[DFT (r2SCAN)] MgN₂Ti [#166]: electron density of states mass = 1.3 m_e, effective density of conduction states at 300 K = 3.7e+19 per cm³, distance to the next conduction band = 2.33 eV, hole mass = 0.49 m_e, hole density of states mass = 1.0 m_e, effective density of valence states at 300 K = 2.5e+19 per cm³
[DFT (r2SCAN)] O₈TaTi₂Y [#12]: electron density of states mass = 4.1 m_e, effective density of conduction states at 300 K = 2.1e+20 per cm³, distance to the next conduction band = 0.08 eV, hole mass = 2.2 m_e, hole density of states mass = 2.2 m_e, effective density of valence states at 300 K = 8e+19 per cm³
[r²SCAN+U+rVV10] Cl₆CoNiRb [#149]: electron density of states mass = 21 m_e, effective density of conduction states at 300 K = 2.4e+21 per cm³, distance to the next conduction band of its spin = 0.02 eV, distance to the conduction bottom of the other spin = 0.00 eV, hole mass = 6.7 m_e, hole density of states mass = 7.6 m_e
[r²SCAN+U] FeMnO₄Si [#62]: electron density of states mass = 1.3 m_e, effective density of conduction states at 300 K = 3.6e+19 per cm³, distance to the next conduction band of its spin = 0.17 eV, hole mass = 15 m_e, hole density of states mass = 14 m_e, effective density of valence states at 300 K = 1.3e+21 per cm³
[r²SCAN+rVV10] Bi₂SeTe₂ [#11]: electron density of states mass = 1.0 m_e, effective density of conduction states at 300 K = 2.7e+19 per cm³, distance to the next conduction band = 0.00 eV, hole mass = 0.69 m_e, hole density of states mass = 2.3 m_e, effective density of valence states at 300 K = 8.5e+19 per cm³
[r²SCAN+rVV10] Cs2TeI6 [Fm-3m]: electron density of states mass = 0.71 m_e, effective density of conduction states at 300 K = 1.5e+19 per cm³, distance to the next conduction band = 1.27 eV, hole mass = 1.3 m_e, hole density of states mass = 8.1 m_e, effective density of valence states at 300 K = 5.8e+20 per cm³
[r²SCAN+U] F₆MoRbSn [#74]: electron density of states mass = 0.89 m_e, effective density of conduction states at 300 K = 2.1e+19 per cm³, distance to the next conduction band of its spin = 0.59 eV, hole mass = 2.3 m_e, hole density of states mass = 2.3 m_e, effective density of valence states at 300 K = 8.6e+19 per cm³
[r²SCAN+rVV10] Br₅Rb₂Sb [#107]: electron density of states mass = 1.2 m_e, effective density of conduction states at 300 K = 3.3e+19 per cm³, distance to the next conduction band = 0.71 eV, hole mass = 1.8 m_e, hole density of states mass = 4.7 m_e, effective density of valence states at 300 K = 2.6e+20 per cm³
[r²SCAN+rVV10] Tl2NpCl6 [P21/c]: electron density of states mass = 10 m_e, effective density of conduction states at 300 K = 7.9e+20 per cm³, distance to the next conduction band of its spin = 0.00 eV, distance to the conduction bottom of the other spin = 0.46 eV, hole mass = 19 m_e, hole density of states mass = 13 m_e
[r²SCAN+rVV10] Ag₂Br₆CaSr [#146]: electron density of states mass = 0.35 m_e, effective density of conduction states at 300 K = 5.2e+18 per cm³, distance to the next conduction band = 2.10 eV, hole mass = 1.3 m_e, hole density of states mass = 6.8 m_e, effective density of valence states at 300 K = 4.4e+20 per cm³
[r²SCAN+rVV10] K₂SnTe₄U [#10]: electron density of states mass = 6.7 m_e, effective density of conduction states at 300 K = 4.3e+20 per cm³, distance to the next conduction band of its spin = 0.22 eV, hole mass = 1.1 m_e, hole density of states mass = 3.5 m_e, effective density of valence states at 300 K = 1.6e+20 per cm³
[r²SCAN+rVV10] Cl₂OS [#14]: electron density of states mass = 9.7 m_e, effective density of conduction states at 300 K = 7.6e+20 per cm³, distance to the next conduction band = 0.00 eV, hole mass = 11 m_e, hole density of states mass = 21 m_e, effective density of valence states at 300 K = 2.4e+21 per cm³
[DFT (r2SCAN)] CaMnOS [#36]: electron density of states mass = 1.8 m_e, effective density of conduction states at 300 K = 5.9e+19 per cm³, distance to the next conduction band of its spin = 0.02 eV, hole mass = 3.3 m_e, hole density of states mass = 8.4 m_e, effective density of valence states at 300 K = 6.1e+20 per cm³
[DFT (r2SCAN)] LiAlF4 [C2/c]: electron density of states mass = 0.66 m_e, effective density of conduction states at 300 K = 1.4e+19 per cm³, distance to the next conduction band = 3.75 eV, hole mass = 6.1 m_e, hole density of states mass = 8.1 m_e, effective density of valence states at 300 K = 5.7e+20 per cm³
[DFT (r2SCAN)] Nb₂Ni₃Se₈ [#55]: electron density of states mass = 0.68 m_e, effective density of conduction states at 300 K = 1.4e+19 per cm³, distance to the next conduction band = 0.08 eV, hole mass = 1.6 m_e, hole density of states mass = 3.4 m_e, effective density of valence states at 300 K = 1.6e+20 per cm³
[r²SCAN+U] MgMnSnO4 [Imma]: electron density of states mass = 0.32 m_e, effective density of conduction states at 300 K = 4.5e+18 per cm³, distance to the next conduction band of its spin = 2.51 eV, hole mass = 3.8 m_e, hole density of states mass = 8.1 m_e, effective density of valence states at 300 K = 5.8e+20 per cm³
[r²SCAN+rVV10] Cs₂La₂Se₆Zr [#12]: electron density of states mass = 0.95 m_e, effective density of conduction states at 300 K = 2.3e+19 per cm³, distance to the next conduction band = 0.22 eV, hole mass = 1.2 m_e, hole density of states mass = 2.1 m_e, effective density of valence states at 300 K = 7.8e+19 per cm³
[DFT (r2SCAN)] Nb₃O₉Pr [#14]: electron density of states mass = 1.6 m_e, effective density of conduction states at 300 K = 5.3e+19 per cm³, distance to the next conduction band = 0.00 eV, hole mass = 7.5 m_e, hole density of states mass = 15 m_e, effective density of valence states at 300 K = 1.4e+21 per cm³
[DFT (r2SCAN)] NTm [#225]: electron density of states mass = 0.59 m_e, effective density of conduction states at 300 K = 1.2e+19 per cm³, hole mass = 0.48 m_e, hole density of states mass = 1.2 m_e, effective density of valence states at 300 K = 3.2e+19 per cm³, distance to the next valence band = 0.00 eV
[DFT (r2SCAN)] NaInP2S7 [C2]: electron density of states mass = 3.5 m_e, effective density of conduction states at 300 K = 1.6e+20 per cm³, distance to the next conduction band = 0.59 eV, hole mass = 1.2 m_e, hole density of states mass = 1.8 m_e, effective density of valence states at 300 K = 6e+19 per cm³
[r²SCAN+rVV10] Br₄NaPu [#12]: electron density of states mass = 26 m_e, effective density of conduction states at 300 K = 3.3e+21 per cm³, distance to the next conduction band of its spin = 0.21 eV, hole density of states mass = 28 m_e, effective density of valence states at 300 K = 3.8e+21 per cm³, distance to the next valence band of its spin = 0.10 eV
[r²SCAN+rVV10] KNaS₂ [#189]: electron density of states mass = 1.4 m_e, effective density of conduction states at 300 K = 4.2e+19 per cm³, distance to the next conduction band = 0.21 eV, hole mass = 1.9 m_e, hole density of states mass = 3.0 m_e, effective density of valence states at 300 K = 1.3e+20 per cm³
[r²SCAN+U] CeCl₆MgNa [#163]: electron density of states mass = 40 m_e, effective density of conduction states at 300 K = 6.2e+21 per cm³, distance to the next conduction band of its spin = 0.00 eV, distance to the conduction bottom of the other spin = 0.82 eV, hole density of states mass = 28 m_e, effective density of valence states at 300 K = 3.8e+21 per cm³
[r²SCAN+rVV10] AuCN [P6mm]: electron density of states mass = 0.49 m_e, effective density of conduction states at 300 K = 8.6e+18 per cm³, distance to the next conduction band = 3.76 eV, hole mass = 0.86 m_e, hole density of states mass = 6.0 m_e, effective density of valence states at 300 K = 3.7e+20 per cm³
[r²SCAN+rVV10] C₂₆H₃₂Cl₄N₄O₂Pt [#2]: electron density of states mass = 17 m_e, effective density of conduction states at 300 K = 1.7e+21 per cm³, distance to the next conduction band = 0.24 eV, hole mass = 14 m_e, hole density of states mass = 8.9 m_e, effective density of valence states at 300 K = 6.7e+20 per cm³
[r²SCAN+rVV10] Cs5PmO4 [Pmmn]: electron density of states mass = 0.50 m_e, effective density of conduction states at 300 K = 8.9e+18 per cm³, distance to the next conduction band = 0.73 eV, hole mass = 2.6 m_e, hole density of states mass = 2.6 m_e, effective density of valence states at 300 K = 1e+20 per cm³
[DFT (r2SCAN)] AlBa₂O₅Sc [#8]: electron density of states mass = 0.75 m_e, effective density of conduction states at 300 K = 1.6e+19 per cm³, distance to the next conduction band = 0.26 eV, hole mass = 3.2 m_e, hole density of states mass = 6.5 m_e, effective density of valence states at 300 K = 4.2e+20 per cm³
[DFT (r2SCAN)] CKN [#9]: electron density of states mass = 1.0 m_e, effective density of conduction states at 300 K = 2.6e+19 per cm³, distance to the next conduction band = 1.25 eV, hole mass = 12 m_e, hole density of states mass = 21 m_e, effective density of valence states at 300 K = 2.3e+21 per cm³
[r²SCAN+rVV10] KOsCl6 [C2/c]: electron density of states mass = 6.4 m_e, effective density of conduction states at 300 K = 4.1e+20 per cm³, distance to the next conduction band of its spin = 0.00 eV, hole mass = 4.5 m_e, hole density of states mass = 4.4 m_e, effective density of valence states at 300 K = 2.3e+20 per cm³
[DFT (r2SCAN)] FNSr₂ [#160]: electron density of states mass = 0.36 m_e, effective density of conduction states at 300 K = 5.4e+18 per cm³, distance to the next conduction band = 2.26 eV, hole mass = 5.9 m_e, hole density of states mass = 27 m_e, effective density of valence states at 300 K = 3.5e+21 per cm³
[DFT (r2SCAN)] Li2ClF [P4/nmm]: electron density of states mass = 0.61 m_e, effective density of conduction states at 300 K = 1.2e+19 per cm³, distance to the next conduction band = 1.79 eV, hole mass = 1.9 m_e, hole density of states mass = 11 m_e, effective density of valence states at 300 K = 9.1e+20 per cm³
[DFT (r2SCAN)] Ba₂GaO₆Ru [#225]: electron density of states mass = 2.0 m_e, effective density of conduction states at 300 K = 7.1e+19 per cm³, distance to the next conduction band of its spin = 0.36 eV, hole mass = 2.6 m_e, hole density of states mass = 3.2 m_e, effective density of valence states at 300 K = 1.4e+20 per cm³